DFT results

Task: estimate the DFT (r2SCAN) result for LiAlSeBr2 (C2221).
Answer: volume of the unit cell (Z = 4) 556.8 Å³

Task: estimate the DFT (r2SCAN) result for Na2OsF7 (P-1).
Answer: conventional cell volume (30 atoms) 463.8 Å³

Task: estimate the DFT (r2SCAN) result for RuNbO4 (C2/m).
Answer: unit cell volume (Z = 4) 267.8 Å³ and volume per atom 11.16 Å³

Task: estimate the r2SCAN+rVV10 result for NaAgMnTe2 (P3m1).
Answer: cell volume 134.6 Å³, number of formula units Z 1 and volume per atom 26.91 Å³

Q: What does DFT (LDA) give for ordered Mg0.5Cd0.5S0.75Se0.25 (Cmm2)?
A: The unit cell volume is 377.0 Å³, the number of atoms in the cell is 16 and the volume per atom is 23.56 Å³.

Task: estimate the DFT (r2SCAN) result for Mg2InGa3 (Cmmm).
Answer: volume of the unit cell 234.8 Å³ and number of formula units Z 2

Q: What does DFT (r2SCAN) give for Sm16AsS15 (Im-3m)?
A: The unit cell volume (Z = 2) is 1470 Å³.

Q: What does DFT (LDA) give for Pb2HgZnS4 (P3m1)?
A: The unit cell volume is 211.2 Å³, the number of formula units Z is 1 and the volume per atom is 26.40 Å³.

Task: estimate the r2SCAN0 result for half-Heusler TiCoSn.
Answer: volume of the conventional unit cell (12 atoms) 217.7 Å³ and volume per atom 18.14 Å³

Task: estimate the PET-OMat-S (machine-learned potential) result for SrAg2AlSe4 (I222).
Answer: conventional cell volume 404.7 Å³ and number of formula units Z 2

Task: estimate the r2SCAN+rVV10 result for LaThSb (P4/nmm).
Answer: volume of the unit cell 193.3 Å³ and number of formula units Z 2

Q: What does r2SCAN+rVV10 give for LiBiS2 (C2/c)?
A: The cell volume V is 682.2 Å³ and the number of atoms in the cell is 32.

Task: estimate the DFT (PBEsol) result for Nb2CSn MAX phase (P63/mmc).
Answer: volume of the unit cell (Z = 2) 124.5 Å³

Q: What does DFT (r2SCAN) give for Ca2Pt2As (Immm)?
A: The unit-cell volume is 208.5 Å³ and the number of formula units Z is 2.

Q: What does r2SCAN+U give for MgNiAs2O7 (P21/c)?
A: The volume of the unit cell is 530.2 Å³ and the number of formula units Z is 4.

Task: estimate the MS-PBEl result for Ti2PdPtZn2In2 (P-4m2).
Answer: unit-cell volume (Z = 1) 131.2 Å³ and volume per atom 16.40 Å³